Simulation summary

IrCs2I2Br4 (I4/mmm) by DFT-r2SCAN => Curie temperature (Tc) 95 K, magnetic ordering temperature in the mean-field approximation 124 K, ΘCW 124 K, width of the magnon spectrum 135 meV
IrRhVMg (P4mm) by DFT-r2SCAN => Curie temperature (Tc) 159 K, magnetic ordering temperature in the mean-field approximation 365 K, ΘCW 365 K, width of the magnon spectrum 371 meV
NiZrSc3 (C2/m) by DFT-r2SCAN => Curie temperature (Tc) 52 K, magnetic ordering temperature in the mean-field approximation 71 K, ΘCW 70 K, width of the magnon spectrum 172 meV
Mn2Ti3Zr (P4/mmm) by DFT-r2SCAN => Curie temperature (Tc) 452 K, magnetic ordering temperature in the mean-field approximation 604 K, ΘCW 604 K, width of the magnon spectrum 373 meV
Cr3LiFr2F12 (R-3m) by r2SCAN+U => Curie temperature (Tc) 0.77 K, magnetic ordering temperature in the mean-field approximation 1.0 K, ΘCW 1.0 K, width of the magnon spectrum 0.32 meV, spin-wave stiffness coefficient 1.4 meV Å², exchange stiffness parameter 0.02 pJ/m
V5KS8 (Cm) by DFT-r2SCAN => Curie temperature (Tc) 267 K, magnetic ordering temperature in the mean-field approximation 562 K, ΘCW 335 K, width of the magnon spectrum 293 meV, spin-wave stiffness coefficient 803 meV Å², exchange stiffness parameter 2.5 pJ/m
NaBa3PdO6 (R-3c) by DFT-r2SCAN => Curie temperature (Tc) 106 K, magnetic ordering temperature in the mean-field approximation 137 K, ΘCW 137 K, width of the magnon spectrum 130 meV
NiCo6Y12 (Im-3) by DFT-r2SCAN => Curie temperature (Tc) 166 K, magnetic ordering temperature in the mean-field approximation 347 K, ΘCW 347 K, width of the magnon spectrum 304 meV
L10 PdPt (P4/mmm) by DFT-r2SCAN => Curie temperature (Tc) 247 K, magnetic ordering temperature in the mean-field approximation 313 K, ΘCW 313 K, width of the magnon spectrum 724 meV
VSnRbCl6 (P312) by r2SCAN+U+rVV10 => Curie temperature (Tc) 12 K, magnetic ordering temperature in the mean-field approximation 26 K, ΘCW 26 K, width of the magnon spectrum 10 meV
PdLiF6 (R-3) by DFT-r2SCAN => Curie temperature (Tc) 139 K, magnetic ordering temperature in the mean-field approximation 178 K, ΘCW 178 K, width of the magnon spectrum 127 meV
Ta4CrMn (P4/mmm) by DFT-r2SCAN => Curie temperature (Tc) 67 K, magnetic ordering temperature in the mean-field approximation 104 K, ΘCW 104 K, width of the magnon spectrum 271 meV
NbZrO4 (I41md) by DFT-r2SCAN => Curie temperature (Tc) 475 K, magnetic ordering temperature in the mean-field approximation 699 K, ΘCW 699 K, width of the magnon spectrum 632 meV
KCrCO7P (P21) by r2SCAN+U => Curie temperature (Tc) 19 K, magnetic ordering temperature in the mean-field approximation 44 K, ΘCW 44 K, width of the magnon spectrum 21 meV, spin-wave stiffness coefficient 14 meV Å², exchange stiffness parameter 0.08 pJ/m
CoNiCaF6 (P42nm) by r2SCAN+U => Curie temperature (Tc) 44 K, magnetic ordering temperature in the mean-field approximation 68 K, ΘCW -62 K, width of the magnon spectrum 17 meV, spin-wave stiffness coefficient 136 meV Å², exchange stiffness parameter 0.47 pJ/m
CaGe2NbO7 (C2) by DFT-r2SCAN => Curie temperature (Tc) 16 K, magnetic ordering temperature in the mean-field approximation 21 K, ΘCW 21 K, width of the magnon spectrum 17 meV, spin-wave stiffness coefficient 54 meV Å², exchange stiffness parameter 0.15 pJ/m
RuRh2Ba3O9 (R3m) by DFT-r2SCAN => Curie temperature (Tc) 15 K, magnetic ordering temperature in the mean-field approximation 20 K, ΘCW 20 K, width of the magnon spectrum 9.2 meV, spin-wave stiffness coefficient 34 meV Å², exchange stiffness parameter 0.13 pJ/m
CrCsGeTe3 (P21/m) by r2SCAN+rVV10 => Curie temperature (Tc) 90 K, magnetic ordering temperature in the mean-field approximation 358 K, ΘCW 358 K, width of the magnon spectrum 94 meV
CuFe3Ti4 (P4/mmm) by DFT-r2SCAN => Curie temperature (Tc) 649 K, magnetic ordering temperature in the mean-field approximation 821 K, ΘCW 820 K
Ti4Mn3Ga (Pmmm) by DFT-r2SCAN => Curie temperature (Tc) 1060 K, magnetic ordering temperature in the mean-field approximation 1280 K, ΘCW 1260 K
VMgP2O7 (P-1) by r2SCAN+U => Curie temperature (Tc) 3.5 K, magnetic ordering temperature in the mean-field approximation 6.2 K, ΘCW 6.2 K, width of the magnon spectrum 1.9 meV, spin-wave stiffness coefficient 3.1 meV Å², exchange stiffness parameter 0.03 pJ/m
Co2ScSnO6 (R3) by r2SCAN+U => Curie temperature (Tc) 84 K, magnetic ordering temperature in the mean-field approximation 100 K, ΘCW 100 K, width of the magnon spectrum 31 meV, spin-wave stiffness coefficient 106 meV Å², exchange stiffness parameter 1.2 pJ/m
TaCaSr2O6 (C2/m) by DFT-r2SCAN => Curie temperature (Tc) 102 K, magnetic ordering temperature in the mean-field approximation 159 K, ΘCW 156 K, width of the magnon spectrum 867 meV
AlGaCoFe (Pmmm) by DFT-r2SCAN => Curie temperature (Tc) 588 K, magnetic ordering temperature in the mean-field approximation 749 K, ΘCW -814 K, width of the magnon spectrum 580 meV
Sr3BO5 (I4/mcm) by DFT-r2SCAN => Curie temperature (Tc) 118 K, magnetic ordering temperature in the mean-field approximation 261 K, ΘCW 253 K
VCrRuSi (F-43m) by DFT-r2SCAN => Curie temperature (Tc) 879 K, magnetic ordering temperature in the mean-field approximation 1240 K, ΘCW -1040 K, width of the magnon spectrum 1140 meV
GeVO4 (I-4) by r2SCAN+U => Curie temperature (Tc) 1.9 K, magnetic ordering temperature in the mean-field approximation 2.7 K, ΘCW 2.7 K, width of the magnon spectrum 4.1 meV, spin-wave stiffness coefficient 5.4 meV Å², exchange stiffness parameter 0.02 pJ/m
Sn2Y4Sb (I-42d) by DFT-r2SCAN => Curie temperature (Tc) 113 K, magnetic ordering temperature in the mean-field approximation 129 K, ΘCW 129 K, width of the magnon spectrum 378 meV
PaMn4Li3O12 (Im-3) by r2SCAN+U => Curie temperature (Tc) 37 K, magnetic ordering temperature in the mean-field approximation 45 K, ΘCW 45 K, width of the magnon spectrum 13 meV, spin-wave stiffness coefficient 34 meV Å², exchange stiffness parameter 0.88 pJ/m
Fe2ZnBa3O9 (P-3m1) by DFT-r2SCAN => Curie temperature (Tc) 92 K, magnetic ordering temperature in the mean-field approximation 145 K, ΘCW 145 K, width of the magnon spectrum 58 meV